First-principles data

Formula & Theory & Remark & Electron barrier from the first layer into the second [eV] \\
\hline
junction between PbZrO3 and Sr0.5Pb0.5HfO3 grown on PbZrO3(001) & a dielectric-dependent hybrid+SOC & this method failed a lab check: barrier for electrons & 0.793 \\